Crystal & Symmetry & Theory & Formation energy [eV per atom] & lab value \\
\hline
rhombohedral In3GaN4 & #166 & PET-OMat-S (machine-learned potential) & 0.2 & - \\
HfAg2In & Fm-3m & DFT-PBEsol & -0.1 & - \\
hexagonal KCuSe & #194 & vdW-DF3-opt2 & -0.7 & - \\
hexagonal WMnGa4 & #181 & DFT (r2SCAN) & 0.0 & - \\
cubic SrPdP & #198 & DFT (r2SCAN) & -1.1 & - \\
Sr2Sb2O2Se3 & C2/m & DFT (r2SCAN) & -1.7 & - \\
NaN3 & R-3m & PET-OMAD-S (machine-learned potential) & -0.2 & formation enthalpy = 22 kJ/mol (298 K) \\
cubic Ac2PtPb & #225 & DFT (r2SCAN) & -0.8 & - \\